Computed values

| compound | symmetry | system | theory | remark | result |
|---|---|---|---|---|---|
| PdNiSn4 | P21/c | (010) surface, 10.4 Å film | HSE03 | doubtful: the cells may differ in a second way, such as a distortion that only some of them made, so their differences needn't come from the stated change | mean density of states in a window of roughly ±0.2 eV centred on EF 0.306 states/eV per atom |
| tetragonal cesium magnesium fluoride (Cs2MgF4) | I4/mmm | - | r2SCAN meta-GGA | - | 5p-projected electron count per Cs site in the occupied bands 5.9; cesium 5p band centre (filled states only, valence band top at zero) -4.75 eV; 2p-projected electron count per F site in the occupied bands 5.8; fluorine 2p band centre (filled states only, valence band top at zero) -0.90 eV |
| tetragonal tantalum cobalt arsenide (Ta4CoAs) | I422 | - | r2SCAN meta-GGA | - | cell volume per atom 16 Å³/atom |
| K3Cu2NiF9 | C2 | - | r2SCAN+U | - | largest spin magnetic moment in an atom-centered sphere 1.72 μ_B |
| GeSiO4 | I41md | +3% biaxial strain in the (001) plane, other dimensions held | HSE06 hybrid DFT | - | calculated direct gap Eg,dir 4.647 eV |
| orthorhombic rubidium barium protactinium sulfide (RbBa2PaS5) | Immm | - | r2SCAN+rVV10 | - | 4p-projected electron count per Rb site in the occupied bands 6.0; rubidium 4p band centre (filled states only, valence band top at zero) -10.58 eV; 5p-projected electron count per Ba site in the occupied bands 6.0; barium 5p band centre (filled states only, valence band top at zero) -12.24 eV; 6d-projected electron count per Pa site in the occupied bands 2.9; 5f-projected electron count per Pa site in the occupied bands 1.7 |
| Ag3VSe2S2 | Cmm2 | - | r2SCAN and r2SCAN+rVV10 | - | optical dielectric constant 5.90; vibrational part of the static dielectric constant 0.53; optical refractive index 2.43; birefringence 0.057; reflectance in the transparent region below the gap 0.174; electronic polarisability 31.9 Å³ per formula unit |
| monoclinic C4H7O3N | Pc | - | r2SCAN+rVV10 | - | 2p-projected electron count per N site in the occupied bands 4.2; nitrogen 2p band centre (filled states only, valence band top at zero) -4.56 eV |
| monoclinic UBr3Cl | C2/m | - | r2SCAN+rVV10 | - | calculated band gap Eg 0.9 eV |
| tetragonal francium plutonium oxide (Fr2PuO4) | I4/mmm | - | r2SCAN+U | - | E_above_hull 0.0 meV atom⁻¹; mass per unit volume 8.32 g/cm3 |
| trigonal SrGeTeO6 | P312 | - | r2SCAN meta-GGA | - | average vibrational frequency of the strontium atoms 130 cm⁻¹; average vibrational frequency of the germanium atoms 281 cm⁻¹; average vibrational frequency of the tellurium atoms 261 cm⁻¹; average vibrational frequency of the oxygen atoms 481 cm⁻¹ |
| AgPN2 | I-42d | - | GW (G0W0 from r2SCAN) | - | calculated band gap Eg 3.5 eV |